Computed values

According to r2SCAN, RhCuZn₂ (P4/mmm) has a unit cell volume (Z = 1) of 51.56 Å³. At the r2SCAN level, Be2B2O5 (Pbcn) shows a cell volume (Z = 4) of 361.8 Å³ and a volume per atom of 10.05 Å³.